First-principles data

Compound  Functional  Remark  Result
amorphous Hf0.61La0.39Ox  r2SCAN with HSE06's shift  a learned potential made the glass  calculated E_Tauc 5.47 eV; index of refraction (n) for 633 nm light 2.073
amorphous Al58B42 oxynitride with 30% N  r2SCAN with HSE06's shift  a learned potential made the glass  calculated E_Tauc 5.247 eV; index of refraction (n) for 633 nm light 1.755
amorphous Hf70Si30 oxide  r2SCAN with HSE06's shift  a learned potential made the glass  calculated E_Tauc 5.673 eV; index of refraction (n) for 633 nm light 1.915
amorphous Al73Nb27 oxide  r2SCAN with HSE06's shift  a learned potential made the glass  calculated E_Tauc 4.437 eV; index of refraction (n) for 633 nm light 1.878
amorphous Nb0.37La0.32Zr0.31Ox  r2SCAN with HSE06's shift  a learned potential made the glass  calculated E_Tauc 4.49 eV; index of refraction (n) for 633 nm light 2.124
amorphous Zr0.63Hf0.25Ba0.12Ox  r2SCAN with HSE06's shift  a learned potential made the glass  calculated E_Tauc 5.173 eV; index of refraction (n) for 633 nm light 2.099
amorphous Sb60Se40  r2SCAN with HSE06's shift  a learned potential made the glass; this method failed a lab check: Tauc gap, between like materials  calculated E_Tauc 0.397 eV